Within r²SCAN, AuIr5Y6 (Cmmm) is found to have a plasma energy ħω_p of 4.64 eV, a r.m.s. Fermi speed of 6.17 ×10⁵ m/s, a bulk resistivity × electron mean free path of 15.9 ×10⁻¹⁶ Ω m², a lowest plasma frequency ωp of 4.55 eV, a largest intraband plasma frequency of 4.73 eV and a ρλ along the most favorable axis of 15.5 ×10⁻¹⁶ Ω m².
AlFe5Hf4 (P4/mmm) was studied in r²SCAN, where its plasma energy ħω_p equals 3.11 eV, its r.m.s. Fermi speed equals 4.44 ×10⁵ m/s, its bulk resistivity × electron mean free path equals 24.4 ×10⁻¹⁶ Ω m², its lowest plasma frequency ωp equals 1.25 eV, its largest intraband plasma frequency equals 3.71 eV and its ρλ along the most favorable axis equals 17.6 ×10⁻¹⁶ Ω m².
Y6PtIn2 (P-62m) was studied in r²SCAN, where its plasma energy ħω_p equals 2.69 eV, its r.m.s. Fermi speed equals 3.45 ×10⁵ m/s, its bulk resistivity × electron mean free path equals 26.7 ×10⁻¹⁶ Ω m², its lowest plasma frequency ωp equals 1.47 eV, its largest intraband plasma frequency equals 4.18 eV and its ρλ along the most favorable axis equals 12.0 ×10⁻¹⁶ Ω m².
AgAuPt2 (P4mm) was studied in r²SCAN, where its plasma energy ħω_p equals 5.92 eV, its r.m.s. Fermi speed equals 5.19 ×10⁵ m/s, its bulk resistivity × electron mean free path equals 8.76 ×10⁻¹⁶ Ω m², its lowest plasma frequency ωp equals 4.32 eV, its largest intraband plasma frequency equals 6.57 eV and its ρλ along the most favorable axis equals 7.19 ×10⁻¹⁶ Ω m².
Ir6Mg5Nb (Immm) was studied in r²SCAN, where its plasma energy ħω_p equals 5.25 eV, its r.m.s. Fermi speed equals 6.88 ×10⁵ m/s, its bulk resistivity × electron mean free path equals 13.2 ×10⁻¹⁶ Ω m², its lowest plasma frequency ωp equals 4.58 eV, its largest intraband plasma frequency equals 5.58 eV and its ρλ along the most favorable axis equals 11.7 ×10⁻¹⁶ Ω m².
AlGaPt2Y (I-4m2) was studied in r²SCAN, where its plasma energy ħω_p equals 6.17 eV, its r.m.s. Fermi speed equals 7.33 ×10⁵ m/s, its bulk resistivity × electron mean free path equals 9.84 ×10⁻¹⁶ Ω m², its lowest plasma frequency ωp equals 5.14 eV, its largest intraband plasma frequency equals 6.62 eV and its ρλ along the most favorable axis equals 8.29 ×10⁻¹⁶ Ω m².
Mn2TaTe6 (C2/m) was studied in r²SCAN+rVV10, where its plasma energy ħω_p equals 2.52 eV, its r.m.s. Fermi speed equals 4.11 ×10⁵ m/s, its bulk resistivity × electron mean free path equals 34.4 ×10⁻¹⁶ Ω m², its lowest plasma frequency ωp equals 2.28 eV, its largest intraband plasma frequency equals 2.72 eV and its ρλ along the most favorable axis equals 30.2 ×10⁻¹⁶ Ω m².
CuRhTi4 (P4/mmm) was studied in r²SCAN, where its plasma energy ħω_p equals 3.35 eV, its r.m.s. Fermi speed equals 3.79 ×10⁵ m/s, its bulk resistivity × electron mean free path equals 16.9 ×10⁻¹⁶ Ω m², its lowest plasma frequency ωp equals 2.18 eV, its largest intraband plasma frequency equals 3.81 eV and its ρλ along the most favorable axis equals 12.9 ×10⁻¹⁶ Ω m².
As2GdNi2 (I4/mmm) was studied in r²SCAN, where its plasma energy ħω_p equals 3.91 eV, its r.m.s. Fermi speed equals 5.20 ×10⁵ m/s, its bulk resistivity × electron mean free path equals 17.2 ×10⁻¹⁶ Ω m², its lowest plasma frequency ωp equals 3.81 eV, its largest intraband plasma frequency equals 4.11 eV and its ρλ along the most favorable axis equals 15.2 ×10⁻¹⁶ Ω m².
Ag5SSe2 (Imm2) was studied in r²SCAN, where its plasma energy ħω_p equals 2.66 eV, its r.m.s. Fermi speed equals 3.49 ×10⁵ m/s, its bulk resistivity × electron mean free path equals 25.6 ×10⁻¹⁶ Ω m², its lowest plasma frequency ωp equals 2.53 eV, its largest intraband plasma frequency equals 2.91 eV and its ρλ along the most favorable axis equals 22.1 ×10⁻¹⁶ Ω m².
PS5Y7 (C2/m) was studied in r²SCAN, where its plasma energy ħω_p equals 2.50 eV, its r.m.s. Fermi speed equals 3.40 ×10⁵ m/s, its bulk resistivity × electron mean free path equals 29.7 ×10⁻¹⁶ Ω m², its lowest plasma frequency ωp equals 1.81 eV, its largest intraband plasma frequency equals 3.00 eV and its ρλ along the most favorable axis equals 22.2 ×10⁻¹⁶ Ω m².
La2MnPd3Ge4 (P-4m2) was studied in r²SCAN, where its plasma energy ħω_p equals 3.76 eV, its r.m.s. Fermi speed equals 5.01 ×10⁵ m/s, its bulk resistivity × electron mean free path equals 18.8 ×10⁻¹⁶ Ω m², its lowest plasma frequency ωp equals 1.43 eV, its largest intraband plasma frequency equals 4.50 eV and its ρλ along the most favorable axis equals 13.5 ×10⁻¹⁶ Ω m².